MgBe2F6 in P43212 by HSE06 -> theoretical bandgap energy 9.46 eV
ZnBe<sub>2</sub>S<sub>3</sub> in Fdd2, n-type carriers by HSE06 + SOC -> largest ratio of power factor to scattering time at 300 K with a thermopower of at least 100 μV/K in magnitude 6.9 ×10¹⁰ W/(m K² s)
YSc<sub>2</sub>AgO in P4/mmm by r2SCAN -> O 2p PDOS per atom integrated over occupied states 4.9, mean energy of the filled oxygen 2p states measured from the Fermi level -6.75 eV
SrIrP in P2<sub>1</sub>3 by r2SCAN -> density of states at the Fermi level with spin-orbit coupling 0.21 per eV per atom
V<sub>3</sub>Cu<sub>4</sub> in P6/mmm by r2SCAN -> E<sub>form</sub> 0.24 eV atom⁻¹
SrZn3Al4 in P4/mmm by r2SCAN -> average atomic basin volume of strontium from Bader analysis 18.8 Å^3, average atomic basin volume of zinc from Bader analysis 24.9 Å^3, average atomic basin volume of aluminum from Bader analysis 15.1 Å^3
Mg<sub>4</sub>ScAg in P4/mmm by SCAN+rVV10 -> average DOS within approximately ±0.2 eV of the Fermi level 0.631 states/eV per atom
AgNiF<sub>2</sub> in R-3m by r2SCAN+U+rVV10 -> solar absorptance of an opaque sample 44 %, width of the hyperbolic region 2.33 eV, mean ε2 over 800–2500 nm (interband only, no Drude term) 1.7
majindeite (Mg<sub>2</sub>Mo<sub>3</sub>O<sub>8</sub>), point defect Nb<sub>Mo</sub> by r2SCAN with HSE06 band edges -> E<sub>ZPL</sub> (hole capture, initial charge -1) 1.81 eV, d<sub>FC</sub> (hole capture, initial charge state -1) 0.61 eV, mean phonon energy ħω for hole capture at q = -1 65 meV, lower bound on the electron–phonon coupling strength (Huang–Rhys S) for hole capture at defect charge -1 9.3, classical activation energy for non-radiative capture of a hole by the defect with charge -1 0.60 eV, emission peak energy for radiative hole capture in charge state -1 1.20 eV
SbOF<sub>3</sub> in P-1 by r2SCAN+rVV10 -> shear modulus 11.8 GPa, E 30.6 GPa, transverse contraction ratio 0.30, mass density 4.23 g/cc, B 17.3 GPa, universal anisotropy 3.6
CaCdSi2N4 in I-4 by PBEsol -> conduction-band effective mass 0.33 m₀
MgZnGa<sub>2</sub>Al<sub>2</sub>Te<sub>2</sub>Se<sub>6</sub> in Cmm2 by r2SCAN+rVV10 -> V/N 25.8 Å³/atom
Cu<sub>3</sub>NiAl<sub>8</sub> in Pm-3m, using the NiPt<sub>3</sub>Al<sub>8</sub> cell parameters by PET-OMat-S (machine-learned potential) -> lowest zone-center optical phonon frequency (negative if imaginary) 132.8 1/cm
Hf2WIn in P4/mmm by r2SCAN -> interband contribution to ε<sub>2</sub> at 3 eV 22, interband contribution to ε<sub>2</sub> at 5 eV 14
ZnBe3Se4 in P-43m, Ce on Zn's site, in the growth that favours it most by r2SCAN with HSE06 band edges -> E<sub>form</sub> at the VBM (q = +2) 1.17 eV, E<sub>form</sub> at the VBM (q = +1) 1.57 eV, E<sub>form</sub> at the VBM (q = 0) 4.42 eV, E<sub>form</sub> at the VBM (q = -1) 7.93 eV, E<sub>form</sub> at the VBM (q = -2) 11.79 eV, E<sub>form</sub> at the VBM (q = -3) 15.26 eV
La2AlSn8 in P4/mmm by r2SCAN -> V/N 27.4 Å³/atom